{"compound": "C16H8Cl2Cu2N4O2", "space_group": "P-1", "system": "free holes", "method": "HSE06+SOC", "remark": "The holes are so heavy that they may hop rather than move in bands, which the calculation assumes", "Seebeck coefficient at 900 K (doping 1e+18 per cm³) [μV/K]": 368, "Seebeck coefficient at 900 K (doping 1e+19 per cm³) [μV/K]": 459, "Seebeck coefficient at 900 K (doping 1e+20 per cm³) [μV/K]": 378, "Seebeck coefficient at 900 K (doping 1e+21 per cm³) [μV/K]": 178}
{"compound": "HfTiMn2", "space_group": "P4/mmm", "method": "r2SCAN+SOC", "orbital moments (spins along c, Ti) [μB]": -0.001, "orbital moments (spins along c, Mn) [μB]": -0.033, "orbital moments (spins along a, Mn) [μB]": -0.017}
{"compound": "C in place of Ge at the interface of NiGe(010) on Ge(001)", "system": "1.55×10¹⁴ per cm²", "method": "HSE06", "remark": "a coarse k-mesh; an idealized interface; the same calculation in r2SCAN failed its lab check", "shift of the electron barrier (doped less clean) [eV]": 0.00}
{"compound": "Ba2Cu2ZrS5", "space_group": "C2/m", "method": "r²SCAN", "hole mass (along b) [m_e]": 0.44, "hole mass (at 13° from [10−1]) [m_e]": 1.2, "hole mass (at 12° from [101]) [m_e]": 1.6}
{"compound": "Fe2CoAl2Ga2", "space_group": "Fmmm", "system": "superlattice, 1/1 stacking", "method": "PBEsol", "volume [Å³/atom]": 13}
{"compound": "Ba2BiIrO6", "space_group": "P-1", "method": "r²SCAN", "electron density of states mass [m_e]": 3.1, "effective density of conduction states at 300 K [per cm³]": 1.4e+20, "distance to the next conduction band of its spin [eV]": 0.10, "hole mass [m_e]": 3.7, "hole density of states mass [m_e]": 7.0, "effective density of valence states at 300 K [per cm³]": 4.6e+20}
{"compound": "ScAl7N8", "space_group": "Cm", "system": "Sc-site Cr", "method": "r2SCAN with HSE06 band edges", "unpaired electrons (charge +3)": 0.00, "unpaired electrons (charge +2)": 1, "unpaired electrons (charge +1)": 2, "unpaired electrons (charge 0)": 3, "unpaired electrons (charge -1)": 4, "unpaired electrons (charge -2)": 5}
{"compound": "CuAl24B7N32", "space_group": "P1", "method": "r²SCAN", "density [g/cm³]": 3.30, "energy above competing phases [meV/atom]": 237, "cohesive energy [eV/atom]": 5.77}
{"compound": "simmonsite Na2LiAlF6", "method": "r²SCAN", "vibrational free energy (50 K) [meV/atom]": 57, "vibrational free energy (100 K) [meV/atom]": 55, "vibrational free energy (200 K) [meV/atom]": 45, "vibrational free energy (298 K) [meV/atom]": 27, "vibrational free energy (600 K) [meV/atom]": -67, "vibrational free energy (1000 K) [meV/atom]": -249}
{"compound": "KAm(SO4)2", "space_group": "P-1", "method": "r2SCAN shifted to the HSE06 gap", "refractive index at long wavelengths": 1.65, "electronic permittivity": 2.73, "refractive index at 589 nm": 1.67, "birefringence at long wavelengths": 0.042, "birefringence at 589 nm": 0.048, "Abbe number": 50}
{"compound": "La2IrSn", "space_group": "Cmcm", "method": "r²SCAN", "volume [Å³/atom]": 29}
{"compound": "RbScO2", "space_group": "P63/mmc", "system": "+2% uniaxial strain along [1-100]", "method": "HSE06", "lowest optical phonon at the zone centre (negative if imaginary) [cm⁻¹]": 67.08}
{"compound": "Ti3Mo4C7", "space_group": "R-3m", "system": "spin-orbit: if heavy", "method": "phonons alone in r2SCAN, at 300 K", "phonon-limited resistivity at 300 K [μΩ cm]": 34.62, "mean free path of electrons at 300 K in r2SCAN, with any correction for spin-orbit coupling [nm]": 12.2}
{"compound": "Cs2TcBr4Cl2", "space_group": "C2/m", "method": "HSE06", "theoretical band gap [eV]": 2.9}
{"compound": "(110)-oriented fluorite calcium difluoride surface", "system": "terminated by CaF2 over CaF2, from the bulk band edges", "method": "r²SCAN", "surface electron affinity [eV]": -0.4}
{"compound": "Sc2PBi", "space_group": "P63/mmc", "system": "at 2 GPa", "method": "HSE06", "lowest optical phonon at the zone centre (negative if imaginary) [cm⁻¹]": 62.05}